Crystal	Space group	Method	Result
HfW2N3	P21/m	HSEsol	unit-cell volume 123.4 Å³; number of atoms in the cell 12; volume per atom 10.29 Å³
Zr5IrGa2	I4/mmm	MACE-MPA-0 (machine-learned potential)	unit cell volume 309.8 Å³; number of atoms in the cell 16; volume per atom 19.36 Å³
Sn2HgSeTe2	C2	DFT (r2SCAN)	volume of the conventional unit cell (12 atoms) 355.0 Å³
Rb2CuVS4	Fddd	LAK	volume of the unit cell 1732 Å³; number of formula units Z 8; volume per atom 27.07 Å³